Computed values

| compound | space group | system | theory | ΔE_ads(CH₃) at the r²SCAN level [eV] |
|---|---|---|---|---|
| tetragonal NbMn₃Pd₁₂ | P4/mmm | (114)-oriented surface | r²SCAN | 0.78 |